crystal & space group & case & functional & remark & result \\
\hline
Sr2Cu6ZnAl & C2/m & - & r2SCAN meta-GGA & - & absorption cross section per particle volume (C_abs/V) for a small sphere immersed in water, 400 to 700 nm 28 μm²/μm³; absorption cross section per particle volume (C_abs/V) for a small sphere immersed in water, 700 to 1350 nm 3.8 μm²/μm³ \\
silicon dioxide & Cmc21, orthorhombic & - & r2SCAN meta-GGA & - & frequency ω of the strongest infrared-active mode 1095 cm⁻¹; highest infrared intensity among the vibrational modes 572 km/mol; total IR intensity 2403 km/mol; maximum polar-mode LO frequency ω_LO 1270 cm⁻¹ \\
SnPbTe2 & R-3m, rhombohedral & interstitial Cl atom & the study of a defect (r2SCAN+rVV10, against HSE06's band edges) & - & energy of formation of the defect with the Fermi energy at the gap centre, in the growth limit that favours it 1.82 eV; interstitial formation energy at mid-gap (elemental reference) 0.08 eV \\
ordered Mg0.5Hg0.5Te & I-42d, tetragonal & - & HSE06 hybrid DFT & - & calculated smallest direct gap 1.56 eV; calculated electronic band gap E_g with SOC included 1.27 eV \\
PtNiMg4Ba2 & Pm, monoclinic & - & MACE-MPA-0 (machine-learned potential) & - & formation energy -0.33 eV per atom \\
ThAcPO2 & P3m1, trigonal & - & r2SCAN meta-GGA & - & modulus of elasticity in shear 61 GPa; modulus of elasticity 156 GPa \\
MnPrSi2 & Cmcm, orthorhombic & - & r2SCAN meta-GGA & - & Pr 5d projected DOS at the Fermi level (states/eV per Pr atom) 0.31; Mn 3d projected DOS at the Fermi level (states/eV per Mn atom) 0.50; Si 3p projected DOS at the Fermi level (states/eV per Si atom) 0.12 \\
Np2CoNaO8 & Cmmm, orthorhombic & - & r2SCAN meta-GGA & - & m_h* along a 12 m₀; hole effective mass along [001] 16 m₀ \\
BaSrNI & P63mc, hexagonal & - & DFT (PBEsol) & - & calculated minimum direct band gap 1.590 eV \\
Sc3Ti2TaN6 & C2/m & neutral Sc vacancy (site 2 of 2), 36-atom cell, from the pure elements & HSE06 hybrid DFT & doubtful: it includes the strain energy of another functional's geometry & energy of formation 3.57 eV \\
Mn2WMgB4 & Pmmm, orthorhombic & constrained to the MgCrMn2B4 lattice & r2SCAN meta-GGA & - & density of states within about 0.2 eV of the Fermi energy 0.387 states/eV per atom; G_Hill 178.6 GPa; Hill Young's modulus E_H 439.3 GPa; Poisson's ratio (Voigt–Reuss–Hill average) 0.230; aggregate compressional wave velocity V_P 7.798 km/s; v_t (polycrystal) 4.617 km/s \\
Sc5Au4In & P4/mmm & - & r2SCAN meta-GGA & - & reflectivity (450 nm) 38 %; reflectivity (550 nm) 38 %; reflectivity (633 nm) 44 %; reflectivity (650 nm) 45 % \\
Rb2KTlI4 & P2/m & - & rVV10 & doubtful: it includes the strain energy of another functional's geometry & formation energy -1.56 eV per atom \\
VCr3SeS5 & P1 & - & MACE-MPA-0 (machine-learned potential) & not the ground state & v_t (polycrystal) 3.291 km/s; elastic Debye temperature θ_D 412.3 K \\
Sn2Ni2NbSc & R3m, rhombohedral & - & r2SCAN meta-GGA & signs depend on the cell's orientation & Pockels tensor component r33 -2.30 pm/V; Pockels tensor component r22 -0.53 pm/V; Pockels tensor component r13 0.48 pm/V; Pockels tensor component r51 0.36 pm/V \\
Cmcm ZrSi2(001) on R-3c In5Cl9(01-12) & - & - & r2SCAN+rVV10 & - & minimum interfacial distance 2.35 Å; dipole-induced potential shift at the interface -0.75 eV \\
CrNaCs2As2 & Ibam, orthorhombic & - & r2SCAN+rVV10 & - & saturation magnetisation μ_0M_s 0.19 T; Fermi-level spin polarization 100 % \\
GaLiNa2P2 & Ibam, orthorhombic & - & r2SCAN meta-GGA & - & energy above hull (E_hull) 22 meV atom⁻¹; cohesive energy E_c 2.88 eV per atom; theoretical density 2.67 g/cm3 \\
Mn4YB4 & P2/c, monoclinic & - & r2SCAN meta-GGA & - & average QTAIM charge of Y 1.76 e; average QTAIM charge of Mn 0.46 e; average QTAIM charge of B -0.90 e \\
ordered YTe0.75Se0.25 & P-3m1, trigonal & - & r2SCAN+rVV10 & - & theoretical density 6.14 g/cm3; E_compound − E_competing phases 5 meV atom⁻¹; cohesive energy E_c 5.14 eV per atom; density of states at the Fermi level 0.32 per eV per atom \\
protactinium tetrachloride & I41/amd, tetragonal & (001)-oriented surface, t_film = 7.5 Å & r2SCAN meta-GGA & - & E_vac − E_VBM 5.17 eV \\
Ga4NiDy & Cmcm, orthorhombic & - & r2SCAN meta-GGA & - & unscreened free-carrier plasma energy ħω_p 4.82 eV; lowest unscreened intraband plasma energy over electric-field directions 3.65 eV; energy of the lowest plasmon mode 14.66 eV; negative of the ratio of the real to the imaginary part of the permittivity at 633 nm 0.12; solar-weighted absorptance of an optically thick sample 36 %; fraction of daylight transmitted by a 10-nm-thick film 17 % \\
PdCm4O7 & P-1, triclinic & - & r2SCAN meta-GGA & - & formation energy -3.03 eV per atom \\
InZr4MgN2 & P-6m2, hexagonal & - & r2SCAN meta-GGA & - & resistivity–mean free path product along the worst axis 25.3 ×10⁻¹⁶ Ω m² \\